tetragonal TaAuGa2 (P4/mmm) was studied in PET-OMat-S (machine-learned potential), where its energy of formation equals -0.16 eV per atom. Within RPA@PBEsol, cubic TiMnNiAl (F-43m) (remark: doubtful: it includes the strain energy of another functional's geometry) is found to have an energy of formation of -0.42 eV per atom. CuIn5 (P4/mmm) was studied in r2SCAN+SOC (remark: doubtful: it includes the strain energy of another functional's geometry), where its energy of formation equals 0.05 eV per atom. monoclinic Cr2IrSe5 (C2/m) was studied in r2SCAN+rVV10, where its energy of formation equals -0.58 eV per atom. Within r2SCAN, trigonal Mn3Nb6O11 (P-3m1) is found to have an energy of formation of -2.37 eV per atom. Within r2SCAN, tetragonal SrRuIrSi2 (I-4m2) is found to have an energy of formation of -0.87 eV per atom. monoclinic Ta12MoO33 (C2) was studied in r2SCAN, where its energy of formation equals -3.02 eV per atom. monoclinic CsLi2Au3Br6 (C2/m) was studied in r2SCAN, where its energy of formation equals -1.02 eV per atom. Within r2SCAN, orthorhombic SrO3 (Aea2) is found to have an energy of formation of -1.51 eV per atom. Within HSE06, cubic Pd6HfSn (Fm-3m) (remark: doubtful: it includes the strain energy of another functional's geometry) is found to have an energy of formation of -0.85 eV per atom. triclinic CuS2C2O6Cl6 (P-1) was studied in rev-vdW-DF2, where its energy of formation equals -0.68 eV per atom. Within r2SCAN+rVV10, triclinic Li2PbNpBr8 (P-1) is found to have an energy of formation of -1.49 eV per atom. Within HSEsol, monoclinic LaVO4 (P2_1/c) is found to have an energy of formation of -3.19 eV per atom. hexagonal MnAs2O6 (P6_3/mcm) was studied in r2SCAN, where its energy of formation equals -1.50 eV per atom. triclinic Pt3P4 (P-1) was studied in r2SCAN+rVV10, where its energy of formation equals -0.64 eV per atom. CaC2-type GdC2 was studied in RPBE, where its energy of formation equals -0.17 eV per atom. Measurements on it find a formation enthalpy of -25 kcal/mol, or -0.361 eV/atom (298 K). Within r2SCAN, orthorhombic HfWVN3 (Imm2) is found to have an energy of formation of -1.03 eV per atom. Sc5P4Se (I4/m) was studied in r2SCAN, where its energy of formation equals -1.78 eV per atom. Within r2SCAN, CsRbZn2SbP (P-3m1) (2 + 2 superlattice) is found to have an energy of formation of -0.46 eV per atom. Within r2SCAN, orthorhombic LaAg4Ga2 (Cmmm) is found to have an energy of formation of -0.32 eV per atom. tetragonal Th5Sc3 (P4/mmm) was studied in r2SCAN, where its energy of formation equals 0.05 eV per atom. rhombohedral CaZnGa2 (R-3m) was studied in PET-OMAD-S (machine-learned potential), where its energy of formation equals -0.34 eV per atom. Within r2SCAN+rVV10, monoclinic Al2Se2IBr (Cm) is found to have an energy of formation of -1.00 eV per atom. Within GAM, hexagonal SrPd2Al (P6_3/mmc) (remark: doubtful: it includes the strain energy of another functional's geometry) is found to have an energy of formation of -0.35 eV per atom. trigonal MgHgS2 (P3m1) was studied in r2SCAN, where its energy of formation equals -0.94 eV per atom. Within PBEsol, tetragonal YScGa2N4 (I-4m2) is found to have an energy of formation of -0.98 eV per atom. tetragonal Nb5Se4 (I4/m) was studied in r2SCAN, where its energy of formation equals -0.80 eV per atom. V2MoCr8 (C2/m) was studied in r2SCAN, where its energy of formation equals 0.06 eV per atom. orthorhombic FeCo4Zn2 (Cmmm) was studied in r2SCAN, where its energy of formation equals 0.00 eV per atom. Within r2SCAN, tetragonal CrFeRu2 (P4/mmm) is found to have an energy of formation of 0.10 eV per atom. ScHfPt4Ge2 (Amm2) was studied in r2SCAN, where its energy of formation equals -0.98 eV per atom. tetragonal MgYZn2Hg (I-4m2) was studied in r2SCAN-L, where its energy of formation equals -0.26 eV per atom.